ordered Hg₀.₂₅Zn₀.₇₅S in P4̄3m
functional: DFT-r2SCAN
energy above hull: 25 meV/atom
cohesive energy: 2.86 eV/atom
density: 5.18 g/cm³
formation energy with spin-orbit coupling: -0.776 eV/atom

Cs₂SrU₃Se₈ in R3m
functional: r²SCAN+rVV10
energy above hull: 41 meV/atom
cohesive energy: 4.74 eV/atom
density: 5.10 g/cm³
formation energy with spin-orbit coupling: -1.661 eV/atom

Rb2PbTeS in P21/m
functional: r²SCAN+rVV10
energy above hull: 17 meV/atom
cohesive energy: 3.06 eV/atom
density: 4.31 g/cm³
formation energy with spin-orbit coupling: -0.967 eV/atom

YSc₂In₃Se₆ in C2/m
functional: r²SCAN+rVV10
energy above hull: 40 meV/atom
cohesive energy: 4.48 eV/atom
density: 5.31 g/cm³